{"compound": "MnSnTeO6", "space_group": "P321", "method": "r2SCAN+U", "phonon cutoff frequency [cm-1]": 774, "mean phonon frequency [cm-1]": 384, "Debye temperature from the mean phonon frequency [K]": 736, "largest phonon band gap [cm-1]": 16, "zero-point energy [meV atom⁻¹]": 71.4, "specific heat at constant volume at 298 K [J/g·K]": 0.417}
{"compound": "AgMo₃O₆(PO₄)₂(100) surface", "space_group": "P2₁/m, monoclinic", "system": "top layer Ag, then O", "method": "r2SCAN+U", "E_SS − E_V (filled surface states) [eV]": 0.15, "mean in-plane tensile surface stress [N/m]": -0.2}